{"formula": "TiZr2MoN4", "sg": "#156", "xc": "MS-B86bl", "remark": "another spin order may be lower", "net moment per formula unit [μB]": 1.40}
{"formula": "KSc3O5", "sg": "#62", "xc": "r2SCAN", "net moment per formula unit [μB]": 0.00}
{"formula": "LaCuSiTe4", "sg": "#34", "xc": "r2SCAN+rVV10", "net moment per formula unit [μB]": 0.00}
{"formula": "VFeCoAl", "sg": "#216", "xc": "r2SCAN", "remark": "other calculations of this phase find no net moment", "net moment per formula unit [μB]": 0.99}
{"formula": "LaPd4Sn12", "sg": "#204", "xc": "PBEsol", "net moment per formula unit [μB]": 0.00}
{"formula": "Pd2Bi", "sg": "#139", "xc": "PBE", "net moment per formula unit [μB]": 0.00}
{"formula": "TiVFeCo", "sg": "#216", "xc": "r2SCAN", "remark": "another spin order may be lower", "net moment per formula unit [μB]": 1.76}
{"formula": "Na3BiSe3", "sg": "#62", "xc": "r2SCAN+rVV10", "net moment per formula unit [μB]": 0.00}
{"formula": "KGe3As3", "sg": "C2/m", "xc": "r2SCAN+rVV10", "net moment per formula unit [μB]": 0.00}
{"formula": "Na2NiVF7", "sg": "Imma", "xc": "r2SCAN+U", "net moment per formula unit [μB]": 0.00}
{"formula": "Cr3MnB4", "sg": "#25", "xc": "r2SCAN", "net moment per formula unit [μB]": 0.00}
{"formula": "(NH4)2(Br3)Br", "sg": "#17", "xc": "r2SCAN+rVV10", "net moment per formula unit [μB]": 0.00}